Simulation summary

| Crystal | Symmetry | System | Method | Clamped-ion permittivity ε∞ used for AMSET transport calculations |
|---|---|---|---|---|
| MgZnAsI | P-3m1, no. 164 | temperature: 900, bands: hse06, carriers: holes, doping: 19 | perturbation theory (r²SCAN) | 7.1 |
| CdAsP | Pna21, no. 33 | temperature: 300, bands: hse06, carriers: holes, doping: 19 | perturbation theory (r²SCAN) | 9.7 |
| La3Cu3Bi4 intermetallic | I-43d, no. 220 | temperature: 300, bands: hse06, carriers: holes, doping: 19 | perturbation theory (r²SCAN) | 25.3 |
| Tl3InSe4 | I-42m | temperature: 600, bands: hse06, carriers: electrons, doping: 19 | perturbation theory (r²SCAN) | 9.5 |
| Tl2BiSbTe4 | P2/m, no. 10 | - | perturbation theory (r²SCAN) | 26.2 |
| InSb3Se6 | P21/m, no. 11 | - | perturbation theory (r²SCAN) | 12.7 |
| Cu3TaTe3Se | R3m | temperature: 600, bands: hse06, carriers: electrons, doping: 19 | perturbation theory (r²SCAN) | 8.0 |
| chalcopyrite ZnSiSb2 | - | temperature: 600, bands: hse06, carriers: electrons, doping: 19 | perturbation theory (r²SCAN) | 14.4 |
| YScTe2Se2 | P-1, no. 2 | temperature: 600, bands: hse06, carriers: electrons, doping: 19 | perturbation theory (r²SCAN) | 21.6 |
| NaP2 (sodium phosphide) | C2/m, no. 12 | - | perturbation theory (r²SCAN) | 7.1 |
| LaNiBi intermetallic | F-43m, no. 216 | temperature: 900, bands: hse06, carriers: electrons, doping: 19 | perturbation theory (r²SCAN) | 20.7 |
| TlIn5S7 | P21/m | temperature: 900, bands: hse06, carriers: holes, doping: 19 | perturbation theory (r²SCAN) | 8.0 |
| AgCuCdSiSe4 | I-4, no. 82 | - | perturbation theory (r²SCAN) | 8.1 |